First-principles data

AlSc3GaN5 (space group P1, triclinic) by PBEsol (remark: doubtful) → hole effective mass (harmonic mean over directions) 3.321 m₀
Ga3CuP2Se2 (space group P-4m2, tetragonal) by PBEsol → hole effective mass (harmonic mean over directions) 0.188 m₀, Hill-averaged shear modulus GH 39.65 GPa, modulus of elasticity (Hill average) 101.7 GPa, stiffness matrix element C11 139.7 GPa, stiffness matrix element C12 33.74 GPa
PbMg2Se2Te (space group Immm) by r2SCAN → hole effective mass (harmonic mean over directions) 0.152 m₀
K2TeO3 (potassium tellurite) (space group P321, trigonal) by r2SCAN+D3(BJ) → hole effective mass (harmonic mean over directions) 2.774 m₀
hafnon (hafnium silicate), +1% uniaxial strain along [001], other dimensions held by GAM → hole effective mass (harmonic mean over directions) 2.421 m₀, energy relative to the unstrained structure 1.212 meV atom⁻¹, uniaxial stress (tension positive) 4.373 GPa
TiSHI (space group R3m, rhombohedral) by rVV10 → hole effective mass (harmonic mean over directions) 2.177 m₀, Hill-averaged shear modulus GH 23.66 GPa, modulus of elasticity (Hill average) 60.82 GPa, stiffness matrix element C11 143.2 GPa, stiffness matrix element C12 46.64 GPa
Zn3Mg3SiO8 (space group C2/m, monoclinic) by r2SCAN (remark: doubtful) → hole effective mass (harmonic mean over directions) 0.867 m₀
Sn6Pb2Se5S3 (space group Cm, monoclinic) by r2SCAN+rVV10 → hole effective mass (harmonic mean over directions) 0.189 m₀, excess enthalpy over a mechanical mixture of Pm PbSn3S4 and Pm PbSn3Se4 6.980 meV atom⁻¹